First-principles data

Within PBE, hexagonal AuCaAs (P6_3/mmc) is found to have an atomic volume of 23 Å³ per atom.
Within r²SCAN+rVV10, orthorhombic Ag2Tl2ICl3 (Fmm2) is found to have an atomic volume of 27 Å³ per atom.
Within r2SCAN, LaRhTe (R3m) is found to have an atomic volume of 25 Å³ per atom.
Within r²SCAN+rVV10, Hf3ReRu2Si3 (Amm2) is found to have an atomic volume of 15 Å³ per atom.
Within PBE, orthorhombic barium uranate(IV) (Pnma) is found to have an atomic volume of 17 Å³ per atom.
Within r2SCAN, cubic Zn7Ti (Fm-3m) is found to have an atomic volume of 15 Å³ per atom.
Within r²SCAN+rVV10, monoclinic Zn2CoSe3·8H2O (P2_1) is found to have an atomic volume of 11 Å³ per atom.
tetragonal InRu2Th2 (P4/mbm) was studied in r2SCAN, where its atomic volume equals 22 Å³ per atom.
Within r2SCAN, orthorhombic Zn2NI (Pnma) is found to have an atomic volume of 20 Å³ per atom.
rhombohedral AlInO3 (R3) was studied in PBEsol, where its atomic volume equals 11 Å³ per atom.
monoclinic La2TlIO8 (C2/m) was studied in r2SCAN, where its atomic volume equals 15 Å³ per atom.
Within r²SCAN+rVV10, orthorhombic Bi13Ni4I6 (Immm) is found to have an atomic volume of 33 Å³ per atom.